DFT results

| compound | space group | theory | unit cell volume (10 atoms) [Å³] | volume per atom [Å³] |
|---|---|---|---|---|
| CaP₂Rh₂ | I4/mmm, tetragonal | PET-OMAD-S (machine-learned potential) | 152.6 | 15.26 |